DFT results

crystal & symmetry & theory & remark & result \\
\hline
AgAu$_{2}$Zn$_{3}$ & Cmmm & DFT-r2SCAN & metallic, and in good metals electrons carry most of the heat & ratio of bulk modulus to shear modulus 5.30; longitudinal elastic wave velocity (v$_{l}$) 3.52 km/s; shear wave velocity 1.37 km/s; average speed of sound 1.55 km/s; Debye characteristic temperature 185 K; minimal lattice thermal conductivity (k$_{min}$) 0.56 W/m-K \\
Tl$_{2}$NiMn$_{2}$O$_{6}$ & R$\bar{3}$ & r²SCAN+U+rVV10 shifted to the HSE06 gap & - & calculated absorption onset relative to the band gap 0.90 eV; E$_{onset}$ (direct absorption, α = 10/μm) 3.00 eV; direct absorption coefficient at 589 nm 0.00 per μm; photovoltaic efficiency limit of a 0.5 μm film from direct optical transitions 8.1 % \\
GeSe(001) on SiGe(110) & - & r²SCAN+rVV10 with HSE06 band edges & - & VBO (GeSe − SiGe) -0.31 eV; CBO (GeSe − SiGe) 0.02 eV \\
WNi$_{4}$ deposited on AlGaN$_{2}$(10$\bar{1}$0) & - & r²SCAN with HSE06 band edges & this method failed its lab check & n-type SBH 2.03 eV; p-type SBH 2.15 eV \\